Q: What does r2SCAN+rVV10 give for C<sub>10</sub>H<sub>10</sub>CoN<sub>12</sub>O<sub>2</sub> (P2<sub>1</sub>/c)?
A: The V<sub>zz</sub>(Co) is -17.0 ×10²¹ V/m², the asymmetry parameter η of the Co EFG tensor is 0.31, the size of the Co NMR quadrupolar coupling C<sub>Q</sub> is 172 MHz, the max. NQR freq. (Co) is 36.5 MHz, the V<sub>zz</sub>(O) is -12.2 ×10²¹ V/m² and the asymmetry parameter η of the O EFG tensor is 0.73.

Q: What does r²SCAN give for Li<sub>2</sub>RuO<sub>3</sub> (C2/m)?
A: The V<sub>zz</sub>(Ru) is -10.5 ×10²¹ V/m², the asymmetry parameter η of the Ru EFG tensor is 0.63, the size of the Ru NMR quadrupolar coupling C<sub>Q</sub> is 116 MHz and the max. NQR freq. (Ru) is 32.8 MHz.

Q: What does r²SCAN give for Li<sub>3</sub>CaReN<sub>3</sub> (R-3)?
A: The V<sub>zz</sub>(Li) is -0.141 ×10²¹ V/m², the asymmetry parameter η of the Li EFG tensor is 0.65, the size of the Li NMR quadrupolar coupling C<sub>Q</sub> is 0.136 MHz, the max. NQR freq. (Li) is 0.073 MHz, the V<sub>zz</sub>(Ca) is -2.08 ×10²¹ V/m² and the asymmetry parameter η of the Ca EFG tensor is 0.00.

Task: estimate the r²SCAN result for Ca2Cu3Al5 (Ibam).
Answer: V<sub>zz</sub>(Ca) 1.20 ×10²¹ V/m², asymmetry parameter η of the Ca EFG tensor 0.07, size of the Ca NMR quadrupolar coupling C<sub>Q</sub> 1.18 MHz and max. NQR freq. (Ca) 0.253 MHz